{"formula": "Ti4TaMo", "sg": "C2/m", "xc": "r2SCAN", "average Ti Bader charge [e]": 0.78, "average Ta Bader charge [e]": -1.16, "average Mo Bader charge [e]": -1.97}